First-principles data

As1 Ba1 Mg1 Sb1 (space group I4/mmm), pair: As Sb by PET-MAD, in a cluster expansion on structures that the potential relaxed and DFT didn't → disordering temperature by a learned potential's cluster expansion 1892 K, share of antisites at 1000 K by a learned potential's cluster expansion 5.5 %, ordering energy by a learned potential's cluster expansion 54 meV per atom